DFT results

| Crystal | Space group | experiment | Functional | Remark | Formation energy [eV per atom] |
|---|---|---|---|---|---|
| CuMgCdInSe4 | I-4 | - | r2SCAN+rVV10 | - | -0.80 |
| BaPuCl4 | C2/c | - | r2SCAN+U | - | -2.63 |
| Tl2SiS3 | C2/m, monoclinic | - | r2SCAN+rVV10 | - | -0.69 |
| TaTiW2Co8 | P3m1, trigonal | - | BEEF-vdW | - | -0.06 |
| Co3PtNi2 | P3m1, trigonal | - | hybrid DFT (HSE06) | doubtful: it includes the strain energy of another functional's geometry | -0.09 |
| YRu4Sn6 | I-42m, tetragonal | - | PET-OMat-S (machine-learned potential) | - | -0.28 |
| ZnMoO4 | C2/c | ZnMoO4 (P-1): formation enthalpy = -1139.7 kJ/mol | DFT (PBEsol) | - | -1.79 |
| MgSn2Te3 | P-3m1 | - | rev-vdW-DF2 | doubtful: it includes the strain energy of another functional's geometry | -0.47 |